formula & symmetry & theory & result \\
\hline
ZrSbSe & Immm & DFT (r2SCAN) & resistivity times mean free path along worst axis 287 ×10⁻¹⁶ Ω m² \\
RuRh2Pt6 & C2/m & DFT (r2SCAN) & resistivity times mean free path along worst axis 9.46 ×10⁻¹⁶ Ω m² \\
Au3 Ga6 La2 & P-62m, no. 189 & DFT (r2SCAN) & resistivity times mean free path along worst axis 33.0 ×10⁻¹⁶ Ω m² \\
Rh1 Sb3 Sr3 & C2/m, no. 12 & r2SCAN+rVV10 & resistivity times mean free path along worst axis 155 ×10⁻¹⁶ Ω m² \\
Fe5Zn2Ga & I4/mmm & DFT (r2SCAN) & resistivity times mean free path along worst axis 13.5 ×10⁻¹⁶ Ω m²; spin polarisation of current 56 % \\
Au1 La2 Y1 & Imm2, no. 44 & DFT (r2SCAN) & resistivity times mean free path along worst axis 22.4 ×10⁻¹⁶ Ω m² \\
InRhIrO6 & P-31c & DFT (r2SCAN) & resistivity times mean free path along worst axis 107 ×10⁻¹⁶ Ω m²; spin polarisation of current -100 % \\
Rh3Zn & Cmmm & DFT (r2SCAN) & resistivity times mean free path along worst axis 7.28 ×10⁻¹⁶ Ω m² \\
Au1 Cu4 Zn1 & P2$_{1}$/m, no. 11 & DFT (r2SCAN) & resistivity times mean free path along worst axis 10.7 ×10⁻¹⁶ Ω m² \\
In1 Lu2 Ni2 & P4/mbm, no. 127 & DFT (r2SCAN) & resistivity times mean free path along worst axis 18.0 ×10⁻¹⁶ Ω m² \\
Ru3 Ta1 & Pnma, no. 62 & DFT (r2SCAN) & resistivity times mean free path along worst axis 16.9 ×10⁻¹⁶ Ω m² \\
Ca2 Ga3 Rh2 & C2/m, no. 12 & DFT (r2SCAN) & resistivity times mean free path along worst axis 32.7 ×10⁻¹⁶ Ω m² \\
Ni15 O16 & R-3m, no. 166 & r2SCAN+U & resistivity times mean free path along worst axis 79.6 ×10⁻¹⁶ Ω m²; spin polarisation of current 100 % \\
Pd1 Ti3 V1 & Ima2, no. 46 & DFT (r2SCAN) & resistivity times mean free path along worst axis 38.8 ×10⁻¹⁶ Ω m²; spin polarisation of current 50 % \\
Mo3 Si4 Zr2 & P2$_{1}$/c, no. 14 & DFT (r2SCAN) & resistivity times mean free path along worst axis 21.3 ×10⁻¹⁶ Ω m² \\
La1 Mg5 Zn2 & Immm, no. 71 & DFT (r2SCAN) & resistivity times mean free path along worst axis 19.3 ×10⁻¹⁶ Ω m² \\
Bi1 Pd8 Pt2 & C2/m, no. 12 & DFT (r2SCAN) & resistivity times mean free path along worst axis 16.5 ×10⁻¹⁶ Ω m² \\
Al4 Au1 Ba2 Zn3 & P-4m2, no. 115 & DFT (r2SCAN) & resistivity times mean free path along worst axis 24.5 ×10⁻¹⁶ Ω m² \\
Ge2 La1 Zn2 & I4/mmm, no. 139 & DFT (r2SCAN) & resistivity times mean free path along worst axis 20.3 ×10⁻¹⁶ Ω m² \\
B3 Nb4 Sn1 & P6$_{3}$/mmc, no. 194 & DFT (r2SCAN) & resistivity times mean free path along worst axis 38.8 ×10⁻¹⁶ Ω m² \\
In3 Mg5 Zn3 & P1, no. 1 & DFT (r2SCAN) & resistivity times mean free path along worst axis 14.1 ×10⁻¹⁶ Ω m² \\
Bi2 Ca1 Pd4 & P4$_{2}$/mnm, no. 136 & DFT (r2SCAN) & resistivity times mean free path along worst axis 33.5 ×10⁻¹⁶ Ω m² \\
Ga3 La3 Rh1 Sn2 & P-62m, no. 189 & DFT (r2SCAN) & resistivity times mean free path along worst axis 41.1 ×10⁻¹⁶ Ω m² \\
C2 In1 Nb4 Sb1 & P-6m2, no. 187 & DFT (r2SCAN) & resistivity times mean free path along worst axis 38.2 ×10⁻¹⁶ Ω m² \\
As3 C1 Sc8 Se4 & R-3m, no. 166 & DFT (r2SCAN) & resistivity times mean free path along worst axis 23.2 ×10⁻¹⁶ Ω m² \\
CaMgAg2 & P4/mmm & DFT (r2SCAN) & resistivity times mean free path along worst axis 12.3 ×10⁻¹⁶ Ω m² \\
VIrB3 & Cmcm & DFT (r2SCAN) & resistivity times mean free path along worst axis 31.8 ×10⁻¹⁶ Ω m² \\
La5 Ni6 & Cmmm, no. 65 & DFT (r2SCAN) & resistivity times mean free path along worst axis 31.1 ×10⁻¹⁶ Ω m² \\
Sr3Pt4Ge2 & C2/m & DFT (r2SCAN) & resistivity times mean free path along worst axis 84.7 ×10⁻¹⁶ Ω m² \\
In1 La1 Mg2 Sn1 & I4mm, no. 107 & DFT (r2SCAN) & resistivity times mean free path along worst axis 25.8 ×10⁻¹⁶ Ω m² \\
Ca2 Ga1 Ge4 Ni3 & P-4m2, no. 115 & DFT (r2SCAN) & resistivity times mean free path along worst axis 19.5 ×10⁻¹⁶ Ω m² \\
In1 Pt1 Yb1 & P-62m, no. 189 & DFT (r2SCAN) & resistivity times mean free path along worst axis 21.9 ×10⁻¹⁶ Ω m² \\